We ran PBEsol on ordered In0.5Ga0.5Sb0.5As0.5 [R3m] and found that its volume of the unit cell (hexagonal axes, 12 atoms) is 340.9 Å³.
When ordered Sn0.75Si0.25STe [P1] is calculated with rVV10, the cell volume V is 382.7 Å³ and the number of atoms in the cell is 12.
We ran r2SCAN on Ti7NiO16 [P-4m2] and found that its cell volume V (24 atoms) is 269.8 Å³ and its volume per atom is 11.24 Å³.
We ran mBEEF on L12 Fe3Ge and found that its volume of the unit cell (4 atoms) is 47.90 Å³.
We ran PET-OMat-S (machine-learned potential) on SnZn [Pbca] and found that its volume of the unit cell is 385.0 Å³, its number of atoms in the cell is 16 and its volume per atom is 24.06 Å³.
We ran HSE06 on Ga3Sb3Te4Se2 [P-1] and found that its volume of the unit cell is 339.4 Å³, its number of atoms in the cell is 12 and its volume per atom is 28.28 Å³.
We ran PBE on HfWCN [R3m] and found that its conventional cell volume (hexagonal axes, Z = 3) is 134.7 Å³.
We ran r2SCAN on Mo5Zr3N3 [P4/mmm] and found that its unit cell volume is 152.0 Å³, its number of formula units Z is 1 and its volume per atom is 13.82 Å³.
When ordered In0.75Ga0.25P [P3m1] is calculated with LDA, the unit cell volume (8 atoms) is 188.7 Å³ and the volume per atom is 23.59 Å³.
We ran r2SCAN+rVV10 on Ca2YbSbBr3 [P4/mmm] and found that its volume of the conventional unit cell is 220.6 Å³ and its number of formula units Z is 1.
When YNi2Zn10 [Cmcm] is calculated with r2SCAN, the cell volume (Z = 4) is 747.8 Å³.
When Ta2O5 [Cmmm] is calculated with PET-OMAD-S (machine-learned potential), the cell volume is 192.9 Å³ and the number of formula units Z is 2.
When Pb2Hf2Sr2As [Cc] is calculated with AM05, the unit cell volume is 780.4 Å³ and the number of formula units Z is 4.
We ran r2SCANh on Nb15CrNi8O48 [P1] and found that its unit cell volume is 789.8 Å³ and its number of atoms in the cell is 72.
When Co2LaGe2 [I4/mmm] is calculated with SCAN, the unit cell volume is 167.0 Å³, the number of formula units Z is 2 and the volume per atom is 16.70 Å³.
We ran revTPSS on cubic perovskite CaCsBr3 [Pm-3m] and found that its volume of the conventional unit cell is 188.4 Å³ and its number of atoms in the cell is 5.
When trigonal Se [P3121] is calculated with SCAN+rVV10 (remark: doubtful: it relaxed to a cell whose proportions differ from the given one's by over 8%), the volume of the conventional unit cell (3 atoms) is 80.83 Å³.
We ran r2SCAN on Ca2Zn5Ge [Cmcm] and found that its cell volume V is 615.0 Å³ and its number of formula units Z is 4.
We ran PBEsol on GaPdLaN [P4/nmm] and found that its unit cell volume is 137.1 Å³ and its number of formula units Z is 2.
We ran CHGNet 0.3.0+D3(BJ) (machine-learned potential) on ZrHfS4 [C2/m] and found that its cell volume is 267.8 Å³ and its number of formula units Z is 2.
When LaI2F [P6_3/mmc] is calculated with r2SCAN+rVV10, the cell volume V is 249.1 Å³, the number of formula units Z is 2 and the volume per atom is 31.14 Å³.
When Fe2SrAs2 [I4/mmm] is calculated with PBE+U, the unit cell volume is 214.4 Å³ and the number of atoms in the cell is 10.
When ZnAg2SiSTe3 [Cm] is calculated with r2SCAN+SOC, the cell volume V (16 atoms) is 438.3 Å³.
We ran r2SCAN on PtRb2Ge2 [P-3m1] and found that its volume of the unit cell is 210.1 Å³, its number of atoms in the cell is 5 and its volume per atom is 42.02 Å³.